First-principles data

| Formula | Symmetry | System | Functional | Remark | Result |
|---|---|---|---|---|---|
| Ba3O2Br(01-12) | No. 164 | - | r2SCAN | - | adsorption energy of whole N2 in r2SCAN -0.87 eV |
| Cu2Cd0.083Mg0.917SiSe4 | No. 31 | disordered solid solution | HSE06 | - | calculated band gap with spin-orbit coupling 2.04 eV; calculated gap bowing 0.15 eV |
| Y2PdMn3Ga4 | No. 115 | - | r2SCAN | - | bulk modulus 86 GPa |
| ZnInAlO4 | No. 63 | point defect Mg_In, in the growth that favours it most | r2SCAN with HSE06 band edges | further charges may be stable | formation energy with Fermi level at valence band top (charge -1) 2.31 eV |